DFT results

Co2PdTe4 [Fd-3m] was studied in DFT (r2SCAN), where its ΔE$_{hull}$ equals 0.0 meV atom⁻¹, its E$_{coh}$ per atom equals 3.45 eV atom⁻¹, its DOS(E$_{F}$) equals 0.34 per eV per atom, its unrenormalized Sommerfeld coefficient γ$_{0}$ equals 5.60 mJ/(mol K²), its density equals 7.81 g/cm^3 and its formation energy with SOC equals -0.211 eV atom⁻¹.
MgCu$_{8}$In$_{3}$ [R3m, #160] was studied in DFT (r2SCAN), where its ΔE$_{hull}$ equals 5 meV atom⁻¹, its E$_{coh}$ per atom equals 3.41 eV atom⁻¹, its DOS(E$_{F}$) equals 0.33 per eV per atom, its unrenormalized Sommerfeld coefficient γ$_{0}$ equals 9.4 mJ/(mol K²) and its density equals 8.42 g/cm^3.
Within DFT (r2SCAN), Y$_{2}$PtGa$_{8}$ [P4/mmm, #123] is found to have a ΔE$_{hull}$ of 34 meV atom⁻¹, an E$_{coh}$ per atom of 3.91 eV atom⁻¹, a DOS(E$_{F}$) of 0.34 per eV per atom, an unrenormalized Sommerfeld coefficient γ$_{0}$ of 8.7 mJ/(mol K²), a density of 7.52 g/cm^3 and a formation energy with SOC of -0.577 eV atom⁻¹.
LiGd$_{2}$Ru [Fm-3m, #225] was studied in DFT (r2SCAN), where its ΔE$_{hull}$ equals 16 meV atom⁻¹, its E$_{coh}$ per atom equals 4.16 eV atom⁻¹, its DOS(E$_{F}$) equals 0.47 per eV per atom, its unrenormalized Sommerfeld coefficient γ$_{0}$ equals 4.44 mJ/(mol K²) and its density equals 8.18 g/cm^3.
Within DFT (r2SCAN), YTaNbIr$_{2}$ [I-4m2, #119] is found to have a ΔE$_{hull}$ of 68 meV atom⁻¹, an E$_{coh}$ per atom of 7.23 eV atom⁻¹, a DOS(E$_{F}$) of 0.65 per eV per atom, an unrenormalized Sommerfeld coefficient γ$_{0}$ of 7.65 mJ/(mol K²), a density of 12.14 g/cm^3 and a formation energy with SOC of -0.688 eV atom⁻¹.
YMg$_{2}$ZrAu$_{4}$ [P4/mmm, #123] was studied in DFT (r2SCAN), where its ΔE$_{hull}$ equals 0.0 meV atom⁻¹, its E$_{coh}$ per atom equals 4.10 eV atom⁻¹, its DOS(E$_{F}$) equals 0.51 per eV per atom, its unrenormalized Sommerfeld coefficient γ$_{0}$ equals 9.68 mJ/(mol K²), its density equals 10.76 g/cm^3 and its formation energy with SOC equals -0.755 eV atom⁻¹.
Within DFT (r2SCAN), Y$_{4}$AgSeS$_{2}$ [P2/m, #10] is found to have a ΔE$_{hull}$ of 54 meV atom⁻¹, an E$_{coh}$ per atom of 5.14 eV atom⁻¹, a DOS(E$_{F}$) of 0.61 per eV per atom, an unrenormalized Sommerfeld coefficient γ$_{0}$ of 11.60 mJ/(mol K²) and a density of 5.47 g/cm^3.
Within DFT (r2SCAN), Ca$_{2}$MgAg [Amm2, #38] is found to have a ΔE$_{hull}$ of 74 meV atom⁻¹, an E$_{coh}$ per atom of 2.33 eV atom⁻¹, a DOS(E$_{F}$) of 0.70 per eV per atom, an unrenormalized Sommerfeld coefficient γ$_{0}$ of 6.64 mJ/(mol K²) and a density of 2.96 g/cm^3.
Within DFT (r2SCAN), ErWC$_{2}$ [Pnma, #62] (remark: 4f levels left out) is found to have a ΔE$_{hull}$ of 0.0 meV atom⁻¹, a DOS(E$_{F}$) of 0.28 per eV per atom, an unrenormalized Sommerfeld coefficient γ$_{0}$ of 2.64 mJ/(mol K²), a density of 12.25 g/cm^3 and a formation energy with SOC of -0.419 eV atom⁻¹.
ordered Hf$_{0.5}$Zr$_{0.5}$NbSi [I4mm, #107] was studied in DFT (r2SCAN), where its ΔE$_{hull}$ equals 19 meV atom⁻¹, its E$_{coh}$ per atom equals 6.48 eV atom⁻¹, its DOS(E$_{F}$) equals 0.45 per eV per atom, its unrenormalized Sommerfeld coefficient γ$_{0}$ equals 3.18 mJ/(mol K²), its density equals 7.91 g/cm^3 and its formation energy with SOC equals -0.771 eV atom⁻¹.
ZrTaNb$_{3}$ [Cmcm, #63] was studied in DFT (r2SCAN), where its ΔE$_{hull}$ equals 72 meV atom⁻¹, its E$_{coh}$ per atom equals 6.52 eV atom⁻¹, its DOS(E$_{F}$) equals 1.55 per eV per atom, its unrenormalized Sommerfeld coefficient γ$_{0}$ equals 18.30 mJ/(mol K²), its density equals 9.69 g/cm^3 and its formation energy with SOC equals 0.067 eV atom⁻¹.
Within r²SCAN+rVV10, YSb$_{4}$Te$_{7}$ [P-3m1, #164] is found to have a ΔE$_{hull}$ of 74 meV atom⁻¹, an E$_{coh}$ per atom of 3.13 eV atom⁻¹, a DOS(E$_{F}$) of 0.36 per eV per atom, an unrenormalized Sommerfeld coefficient γ$_{0}$ of 10.2 mJ/(mol K²), a density of 6.19 g/cm^3 and a formation energy with SOC of -0.373 eV atom⁻¹.